Computed values

Ni$_{4}$Zn (I4/m), u: 6.7, double counting: fixed, kelvin: 600
functional: PBEsol+DMFT at 600 K with U = 6.7 eV and a fixed double counting, paramagnetic
band gap of the paramagnetic state from DMFT: 0.0 eV
m*/m$_{band}$ (DMFT): 1.7
Sommerfeld coefficient γ per formula unit from DMFT: 47.2 mJ/(mol K²)
DMFT long-time local moment along one axis in the paramagnetic state, maximum over sites: 0.2 μ_B
maximum DMFT instantaneous local moment √⟨m_z²⟩: 1.00 μ_B